## a-ZrO2 with a crystalline Hf3MoN4 overlayer
r2SCAN with HSE06 band edges results
remark: a learned potential made the glass; doubtful
p-SBH: 4.278 eV

## a-HfSiO4 with a crystalline NbScC2 overlayer, with 4.5 interfacial O atoms per nm²
r2SCAN with HSE06 band edges results
remark: a learned potential made the glass; doubtful
p-SBH: 4.65 eV